First-principles data

Q: What does HSE06 give for MnFeAgAl3 in I4/mmm (remark: another spin order may be lower)?
A: The net moment per formula unit is 5.69 μB.

Q: What does vdW-DF3-opt2 give for Ba3Al2Si3 in P-62m?
A: The total spin moment is 0.00 μB per formula unit.

Task: estimate the r²SCAN result for Ta2CN in I41/amd.
Answer: net moment 0.00 μB/formula unit

Q: What does r²SCAN give for WMo2MnB4 in Amm2?
A: The net magnetic moment is 2.37 μB/formula unit.

Task: estimate the r²SCAN result for EuTaSe4 in C2/c (remark: another spin order may be lower).
Answer: net magnetic moment 6.34 μB per formula unit

Q: What does r²SCAN give for L10 NiPt?
A: The magnetic moment is 1.3 μB/formula unit.

Q: What does r²SCAN give for BaCaPd in Pnma?
A: The total spin moment is 0.00 μB per formula unit.

Task: estimate the r²SCAN result for Ti5CN3 in R-3m (remark: the magnetic order is undecided).
Answer: magnetic moment 0.33 μB/formula unit

Task: estimate the HSE06 result for NiCrSb2 in P63/mmc (remark: not the ground state).
Answer: total magnetic moment 4.55 μB per formula unit

Q: What does r²SCAN give for SrSnC in Cmmm?
A: The total magnetic moment per formula unit is 0.00 μB.

Q: What does PBEsol give for ScTi2O5 in C2/c?
A: The M_tot is 0.00 μB per formula unit.

Q: What does r²SCAN give for Y2Al2C3 in R-3m (remark: the magnetic order is undecided)?
A: The total magnetic moment is 0.24 μB per formula unit.

Q: What does r²SCAN+U give for NiAl2O5 in P-1?
A: The magnetic moment per formula unit is 0.00 μB.

Task: estimate the r²SCAN+rVV10 result for CsAu in Pnma.
Answer: net magnetic moment per f.u. 0.00 Bohr magnetons

Q: What does r²SCAN give for La3O in R-3c?
A: The total spin moment is 0.00 μB per formula unit.

Q: What does r²SCAN give for Fe3Au5CoNi in Pm (remark: another spin order may be lower)?
A: The total magnetic moment is 11.94 μB/formula unit.